First-principles data

Si substituting for Sn in ZrRu2Sn (Fm-3m) (1 in 8) was studied in OFR2, where its density of states N(E) averaged over approximately EF ± 0.4 eV equals 0.229 states/eV per atom.
tetragonal YNi4Sb2 (P4_2/mnm) was studied in PBEsol, where its density of states N(E) averaged over approximately EF ± 0.4 eV equals 0.761 states/eV per atom.